Simulation summary

[r2SCAN+U] Mo3YO6 (R3, No. 146): net moment per formula unit = 3.0 μB
[r²SCAN] Sn2YO3Cl (P4/nmm, No. 129): total spin moment per formula unit = 0.00 μB
[r2SCAN+rVV10] LiSbSe2 (Cm, No. 8): total spin moment = 0.00 μB per formula unit
[GGA-PBE] RhKS2 (R-3m, No. 166): total spin moment = 0.00 μB per formula unit
[PBEsol+U] FeCaOS (P2_1, No. 4): total spin moment = 0.00 μB/formula unit
[r2SCAN+U] FeY2NaO4 (P-3m1, No. 164): total magnetic moment = 0.00 μB per formula unit
[r²SCAN] Pb2GaNiO6 (R3, No. 146) (remark: another spin order may be lower): total spin moment = 2.63 μB/formula unit
[r2SCAN+rVV10] RbOH·H2O (Cmc2_1, No. 36): magnetic moment = 0.00 μB per formula unit
[DFT-LDA] CoFeC2O6 (R-3, No. 148) (remark: another spin order may be lower): net moment per formula unit = 7.0 μB
[r2SCAN+rVV10] Zr4Cs3Se8 (Pm, No. 6): total magnetic moment = 0.00 μB per formula unit
[r²SCAN] InMn3C (Pm-3m, No. 221) (remark: other calculations of this phase find no net moment): net moment = 8.68 μB/formula unit
[r²SCAN] ZrGe (P2_13, No. 198): magnetic moment = 0.00 μB per formula unit
[HSE] C12H14MnN4O14 (P-1, No. 2): total magnetic moment = 5.00 μB per formula unit
[rVV10] 2H-VTe2 (P63/mmc) (remark: other calculations of this phase find no net moment): magnetic moment = 0.94 μB/formula unit
[r²SCAN] ScTa4N5 (I4/m): total spin moment = 0.00 μB per formula unit
[DFT-LDA] FeRuV2 (P4/mmm, No. 123): total spin moment per formula unit = 1.13 μB
[vdW-DF-cx] YGe3 (Cmcm, No. 63): net moment per formula unit = 0.00 μB
[PBE+D3(BJ)] MoWV2S8 (P3m1, No. 156) (remark: another spin order may be lower): net magnetic moment = 1.58 μB/formula unit
[GGA-PBE] Ge5O9B2Te4 (C2, No. 5): net moment per formula unit = 0.00 μB
[GGA-PBEsol] Cr2MoCu12 (I4/m) (remark: another spin order may be lower): total magnetic moment = 7.21 μB per formula unit
[r2SCAN+rVV10] RhNi2S4 (Imma, No. 74) (remark: the magnetic order is undecided): magnetic moment = 0.22 μB/formula unit
[r²SCAN] SnPb3Ca (Cmmm, No. 65): total spin moment = 0.00 μB per formula unit
[rev-vdW-DF2] SnH4 (I-43m, No. 217): magnetic moment per formula unit = 0.00 μB
[GGA-PBE] In8AuCuMn2 (P422, No. 89) (remark: not the ground state): net magnetic moment = 6.39 μB/formula unit